According to r²SCAN+U shifted to the HSE06 gap, WTaO4 (Cmmm) has a theoretical energy difference ΔE (absorption onset minus band gap) of 1.53 eV, a direct absorption onset at α = 10 μm⁻¹ of 2.28 eV, an absorption coefficient at 589 nm from direct transitions of 1.5 per μm and a η_max of an ideal 0.5 μm thick solar cell (direct transitions only) of 5.1 %.
According to r²SCAN+rVV10 shifted to the HSE06 gap, C2H6NI2 (P-1) has a theoretical energy difference ΔE (absorption onset minus band gap) of 0.10 eV, a direct absorption onset at α = 10 μm⁻¹ of 2.91 eV, an absorption coefficient at 589 nm from direct transitions of 0.00 per μm and a η_max of an ideal 0.5 μm thick solar cell (direct transitions only) of 9.5 %.
According to r²SCAN+rVV10 shifted to the HSE06 gap, Y4SeS5 (Immm) has a theoretical energy difference ΔE (absorption onset minus band gap) of 1.15 eV, a direct absorption onset at α = 10 μm⁻¹ of 3.82 eV, an absorption coefficient at 589 nm from direct transitions of 0.44 per μm and a η_max of an ideal 0.5 μm thick solar cell (direct transitions only) of 11.7 %.
According to r²SCAN+U shifted to the HSE06 gap, Co3Sr3O8 (Cm) has a theoretical energy difference ΔE (absorption onset minus band gap) of 0.45 eV, an absorption coefficient at 589 nm from direct transitions of 20 per μm and a η_max of an ideal 0.5 μm thick solar cell (direct transitions only) of 18.4 %.
According to r²SCAN+rVV10 shifted to the HSE06 gap, UTe2I2 (C2/m) has a theoretical energy difference ΔE (absorption onset minus band gap) of 0.08 eV, a direct absorption onset at α = 10 μm⁻¹ of 1.87 eV, an absorption coefficient at 589 nm from direct transitions of 4.4 per μm and a η_max of an ideal 0.5 μm thick solar cell (direct transitions only) of 29.0 %.
At the r²SCAN shifted to the HSE06 gap with spin–orbit coupling level, AlBiSr2S5 (Cmc21) shows a theoretical energy difference ΔE (absorption onset minus band gap) of 0.17 eV, a direct absorption onset at α = 10 μm⁻¹ of 2.70 eV, an absorption coefficient at 589 nm from direct transitions of 0.00 per μm and a η_max of an ideal 0.5 μm thick solar cell (direct transitions only) of 12.5 %.
According to r²SCAN shifted to the HSE06 gap, MnCuTl2S4 (Fddd) has a theoretical energy difference ΔE (absorption onset minus band gap) of 0.16 eV, a direct absorption onset at α = 10 μm⁻¹ of 1.44 eV, an absorption coefficient at 589 nm from direct transitions of 18 per μm and a η_max of an ideal 0.5 μm thick solar cell (direct transitions only) of 25.7 %.
At the r²SCAN shifted to the HSE06 gap with spin–orbit coupling level, BiLi2SbSe4 (P2/m) shows a theoretical energy difference ΔE (absorption onset minus band gap) of 0.13 eV, a direct absorption onset at α = 10 μm⁻¹ of 1.73 eV, an absorption coefficient at 589 nm from direct transitions of 13 per μm and a η_max of an ideal 0.5 μm thick solar cell (direct transitions only) of 25.8 %.
At the r²SCAN+rVV10 shifted to the HSE06 gap level, Tl2NaRbBr8 (I-4) shows a theoretical energy difference ΔE (absorption onset minus band gap) of 0.03 eV, a direct absorption onset at α = 10 μm⁻¹ of 3.07 eV, an absorption coefficient at 589 nm from direct transitions of 0.00 per μm and a η_max of an ideal 0.5 μm thick solar cell (direct transitions only) of 10.3 %.
At the r²SCAN+rVV10 shifted to the HSE06 gap level, Cs3Ge2Br7 (I4/mmm) shows a theoretical energy difference ΔE (absorption onset minus band gap) of 0.00 eV, a direct absorption onset at α = 10 μm⁻¹ of 2.14 eV, an absorption coefficient at 589 nm from direct transitions of 7.1 per μm and a η_max of an ideal 0.5 μm thick solar cell (direct transitions only) of 32.7 %.
At the r²SCAN+rVV10 shifted to the HSE06 gap level, Cs2LiAlP2 (Ibam) shows a theoretical energy difference ΔE (absorption onset minus band gap) of 0.30 eV, a direct absorption onset at α = 10 μm⁻¹ of 3.13 eV, an absorption coefficient at 589 nm from direct transitions of 0.00 per μm and a η_max of an ideal 0.5 μm thick solar cell (direct transitions only) of 9.3 %.
According to r²SCAN+rVV10 shifted to the HSE06 gap, C14H4O6 (P21/c) has a theoretical energy difference ΔE (absorption onset minus band gap) of 0.02 eV, a direct absorption onset at α = 10 μm⁻¹ of 2.54 eV, an absorption coefficient at 589 nm from direct transitions of 0.00 per μm and a η_max of an ideal 0.5 μm thick solar cell (direct transitions only) of 12.3 %.
At the r²SCAN+rVV10 shifted to the HSE06 gap level, SnMg2Se4 (Pnma) shows a theoretical energy difference ΔE (absorption onset minus band gap) of 0.05 eV, a direct absorption onset at α = 10 μm⁻¹ of 3.04 eV, an absorption coefficient at 589 nm from direct transitions of 0.00 per μm and a η_max of an ideal 0.5 μm thick solar cell (direct transitions only) of 13.6 %.
According to r²SCAN shifted to the HSE06 gap, silver hexacyanoferrate(III) (P-31m) has a theoretical energy difference ΔE (absorption onset minus band gap) of 0.05 eV, a direct absorption onset at α = 10 μm⁻¹ of 3.89 eV, an absorption coefficient at 589 nm from direct transitions of 0.00 per μm and a η_max of an ideal 0.5 μm thick solar cell (direct transitions only) of 11.6 %.
At the r²SCAN shifted to the HSE06 gap level, NpCdBiO6 (P-31c) shows a theoretical energy difference ΔE (absorption onset minus band gap) of 0.83 eV, a direct absorption onset at α = 10 μm⁻¹ of 2.98 eV, an absorption coefficient at 589 nm from direct transitions of 0.35 per μm and a η_max of an ideal 0.5 μm thick solar cell (direct transitions only) of 8.4 %.
According to r²SCAN shifted to the HSE06 gap, BaCu4S3 (Cmcm) has a theoretical energy difference ΔE (absorption onset minus band gap) of 0.59 eV, a direct absorption onset at α = 10 μm⁻¹ of 2.60 eV, an absorption coefficient at 589 nm from direct transitions of 5.2 per μm and a η_max of an ideal 0.5 μm thick solar cell (direct transitions only) of 17.2 %.
According to r²SCAN+U+rVV10 shifted to the HSE06 gap, LiAgFeBr5 (C2/c) has a theoretical energy difference ΔE (absorption onset minus band gap) of 0.04 eV, a direct absorption onset at α = 10 μm⁻¹ of 2.65 eV, an absorption coefficient at 589 nm from direct transitions of 0.00 per μm and a η_max of an ideal 0.5 μm thick solar cell (direct transitions only) of 11.3 %.
At the r²SCAN+rVV10 shifted to the HSE06 gap level, SnBa3S5 (I4/mcm) shows a theoretical energy difference ΔE (absorption onset minus band gap) of 0.39 eV, a direct absorption onset at α = 10 μm⁻¹ of 3.35 eV, an absorption coefficient at 589 nm from direct transitions of 0.00 per μm and a η_max of an ideal 0.5 μm thick solar cell (direct transitions only) of 3.5 %.
According to r²SCAN shifted to the HSE06 gap, Tl2Ag2TeS4 (C2/m) has a theoretical energy difference ΔE (absorption onset minus band gap) of 0.53 eV, a direct absorption onset at α = 10 μm⁻¹ of 1.90 eV, an absorption coefficient at 589 nm from direct transitions of 31 per μm and a η_max of an ideal 0.5 μm thick solar cell (direct transitions only) of 12.0 %.
According to r²SCAN shifted to the HSE06 gap, YSiO (R-3m) has a theoretical energy difference ΔE (absorption onset minus band gap) of 0.57 eV, a direct absorption onset at α = 10 μm⁻¹ of 2.30 eV, an absorption coefficient at 589 nm from direct transitions of 2.8 per μm and a η_max of an ideal 0.5 μm thick solar cell (direct transitions only) of 17.2 %.
According to r²SCAN+rVV10 shifted to the HSE06 gap, CuNd2CsS4 (Cmcm) (remark: 4f levels left out) has a theoretical energy difference ΔE (absorption onset minus band gap) of 1.29 eV, a direct absorption onset at α = 10 μm⁻¹ of 3.37 eV, an absorption coefficient at 589 nm from direct transitions of 0.59 per μm and a η_max of an ideal 0.5 μm thick solar cell (direct transitions only) of 11.0 %.
At the r²SCAN+rVV10 shifted to the HSE06 gap level, InAg4Y3S8 (R-3m) shows a theoretical energy difference ΔE (absorption onset minus band gap) of 0.75 eV, a direct absorption onset at α = 10 μm⁻¹ of 2.98 eV, an absorption coefficient at 589 nm from direct transitions of 3.7 per μm and a η_max of an ideal 0.5 μm thick solar cell (direct transitions only) of 12.1 %.
According to r²SCAN shifted to the HSE06 gap, AmCu2LaSrO6 (I4mm) has a theoretical energy difference ΔE (absorption onset minus band gap) of 0.19 eV, a direct absorption onset at α = 10 μm⁻¹ of 2.76 eV, an absorption coefficient at 589 nm from direct transitions of 0.00 per μm and a η_max of an ideal 0.5 μm thick solar cell (direct transitions only) of 12.0 %.
At the r²SCAN shifted to the HSE06 gap with spin–orbit coupling level, BiMgK (P4/nmm) shows a theoretical energy difference ΔE (absorption onset minus band gap) of 0.19 eV, a direct absorption onset at α = 10 μm⁻¹ of 1.89 eV, an absorption coefficient at 589 nm from direct transitions of 14 per μm and a η_max of an ideal 0.5 μm thick solar cell (direct transitions only) of 13.0 %.
According to r²SCAN shifted to the HSE06 gap, Gd4Al4O11 (P1) has a theoretical energy difference ΔE (absorption onset minus band gap) of 0.46 eV, a direct absorption onset at α = 10 μm⁻¹ of 3.20 eV, an absorption coefficient at 589 nm from direct transitions of 0.00 per μm and a η_max of an ideal 0.5 μm thick solar cell (direct transitions only) of 7.3 %.
According to r²SCAN+rVV10 shifted to the HSE06 gap, VS2O8Cl (C2/m) has a theoretical energy difference ΔE (absorption onset minus band gap) of 0.52 eV, a direct absorption onset at α = 10 μm⁻¹ of 2.84 eV, an absorption coefficient at 589 nm from direct transitions of 4.2 per μm and a η_max of an ideal 0.5 μm thick solar cell (direct transitions only) of 14.7 %.
According to r²SCAN+rVV10 shifted to the HSE06 gap, UAgCsS3 (Cmcm) has a theoretical energy difference ΔE (absorption onset minus band gap) of 0.22 eV, a direct absorption onset at α = 10 μm⁻¹ of 2.61 eV, an absorption coefficient at 589 nm from direct transitions of 0.00 per μm and a η_max of an ideal 0.5 μm thick solar cell (direct transitions only) of 12.1 %.
According to r²SCAN shifted to the HSE06 gap, Ca2Hf3S8 (C2/m) has a theoretical energy difference ΔE (absorption onset minus band gap) of 0.23 eV, a direct absorption onset at α = 10 μm⁻¹ of 3.12 eV, an absorption coefficient at 589 nm from direct transitions of 0.00 per μm and a η_max of an ideal 0.5 μm thick solar cell (direct transitions only) of 8.3 %.
At the r²SCAN shifted to the HSE06 gap level, Zn2K4GeSi (Amm2) shows a theoretical energy difference ΔE (absorption onset minus band gap) of 0.37 eV, a direct absorption onset at α = 10 μm⁻¹ of 2.02 eV, an absorption coefficient at 589 nm from direct transitions of 18 per μm and a η_max of an ideal 0.5 μm thick solar cell (direct transitions only) of 17.3 %.
According to r²SCAN+rVV10 shifted to the HSE06 gap, RuTl2Cl6 (I4/mmm) has a theoretical energy difference ΔE (absorption onset minus band gap) of 0.09 eV, a direct absorption onset at α = 10 μm⁻¹ of 2.62 eV, an absorption coefficient at 589 nm from direct transitions of 0.39 per μm and a η_max of an ideal 0.5 μm thick solar cell (direct transitions only) of 17.9 %.
At the r²SCAN+rVV10 shifted to the HSE06 gap level, Bi2O2IBr (P4mm) shows a theoretical energy difference ΔE (absorption onset minus band gap) of 0.68 eV, a direct absorption onset at α = 10 μm⁻¹ of 3.86 eV, an absorption coefficient at 589 nm from direct transitions of 0.00 per μm and a η_max of an ideal 0.5 μm thick solar cell (direct transitions only) of 3.7 %.
At the r²SCAN+U shifted to the HSE06 gap level, Y2NiCoO6 (R-3) shows a theoretical energy difference ΔE (absorption onset minus band gap) of 0.32 eV, a direct absorption onset at α = 10 μm⁻¹ of 2.26 eV, an absorption coefficient at 589 nm from direct transitions of 1.6 per μm and a η_max of an ideal 0.5 μm thick solar cell (direct transitions only) of 17.0 %.